DFT results

Within r2SCAN+rVV10, InAsS3 (Pnma) is found to have a formation enthalpy of -0.43 eV per atom.

The (100) surface of Pb3Sn2S4Se (I4mm) (4.2 Å film) was studied in HISS+SOC, where its surface electron affinity equals 3.34 eV.

BaPtF (R-3m) (at 600 K) was studied in r²SCAN, where its v_median of heat carriers along the axis of smallest κ equals 1.4 km/s and its τ_median of heat carriers along the axis of smallest κ equals 19 ps.

Within r²SCAN, neutral antisite Au on the Pd sublattice (next to 10 Au and 2 Pd) in monoclinic Pd₃Au₇ (C2/m) (30-atom cell) is found to have a density of states N(E) averaged over approximately EF ± 0.4 eV of 0.336 states/eV per atom.

tetragonal Ba₄H₄ICl₃ (P4mm) was studied in r2SCAN+rVV10 shifted to the HSE06 gap, where its n(0) equals 1.89, its ε_inf equals 3.56, its n at 589 nm equals 1.93, its optical anisotropy Δn in the long-wavelength limit equals 0.009, its birefringence (λ = 589 nm) equals 0.008 and its Abbe number Vd equals 29.

monoclinic BaLaAgO₃ (P2₁/m) was studied in r²SCAN, where its constant-volume specific heat capacity at 298 K equals 0.306 kJ/(kg K).

Within r²SCAN, cubic Y₄IrAl₁₂ (Im-3m) (remark: metallic, and in good metals electrons carry most of the heat) is found to have a ratio of bulk modulus to shear modulus of 1.29, a longitudinal sound velocity of 6.43 km/s, a shear wave velocity of 3.97 km/s, a mean sound speed of 4.38 km/s, a T_Debye of 490 K and a minimum lattice thermal conductivity κ_min of 1.1 W/(m·K).

Within r2SCAN with spin–orbit coupling, orthorhombic Ta₂O₂(SO₄)₃ (Pna2₁) is found to have an energy separation of the spin-split valence bands of 0.00 meV and a conduction-band spin splitting of 2 meV.

orthorhombic Pt₂TiIn (Pmmn) was studied in r²SCAN, where its mean atoms-in-molecules (AIM) basin volume for Pt equals 20.6 Å^3, its mean atoms-in-molecules (AIM) basin volume for Ti equals 9.7 Å^3 and its mean atoms-in-molecules (AIM) basin volume for In equals 14.8 Å^3.

Within HSE06, tetragonal KNaAmTaO₅ (P4/nmm) is found to have a calculated direct gap Eg^dir of 3.72 eV.

Within r2SCAN+rVV10, orthorhombic Ge₄Te₂SeS (Fmm2) is found to have a reflectivity at 450 nm of 65 %, a reflectivity at 550 nm of 64 %, a reflectivity at 633 nm of 65 % and a reflectivity at 650 nm of 65 %.

The complex formed by Nb incorporated on the Ti sublattice and a H interstitial in anatase titanium(IV) oxide was studied in HSE06, where its pair binding energy (energy released on pairing) for Nb_Ti[+] + Hᵢ[+] → (Nb_Ti-Hᵢ)[2+] equals -0.15 eV.